Simulation summary

## CuPt-ordered InGaSb₂
PET-MAD-S 1.6 (machine-learned potential) results
volume of the unit cell (hexagonal axes): 384.0 Å³
number of formula units Z: 3

## Ge₂Ni₂O₅ [P-3m1, trigonal]
vdW-DF results
unit cell volume: 116.1 Å³
number of atoms in the cell: 9

## rutile-type SiO₂
PBEsol results
unit cell volume: 47.20 Å³
number of atoms in the cell: 6

## Hg₂Nb₂O₇ [Fd-3m, cubic]
r2SCAN results
cell volume (88 atoms): 1152 Å³

## C₁₄H₁₁FN₂O₃ [Cc, monoclinic]
r2SCAN+rVV10 results
unit cell volume (Z = 4): 1138 Å³

## Sr4Ga2O7 [P21/c]
r2SCAN results
unit cell volume: 1202 Å³
number of atoms in the cell: 78

## YSc₂InN₄ [Cmmm, orthorhombic]
PBEsol results
unit cell volume: 197.3 Å³
number of atoms in the cell: 16

## alpha-RuP₄ [P2₁/c, monoclinic]
LAK results
cell volume V (10 atoms): 160.0 Å³

## CsCuThTe₃ [Cmcm, orthorhombic]
r2SCAN results
unit cell volume (Z = 4): 894.0 Å³

## Hf₃Pt₂ [P-3m1, trigonal]
PBEsol results
volume of the unit cell (5 atoms): 102.5 Å³
volume per atom: 20.51 Å³

## TiTaNbAl₉ [Fmm2, orthorhombic]
r2SCAN results
unit cell volume: 751.7 Å³
number of atoms in the cell: 48
volume per atom: 15.66 Å³

## K4PdP2S8 [P-1]
B3LYP results
cell volume (Z = 1): 438.4 Å³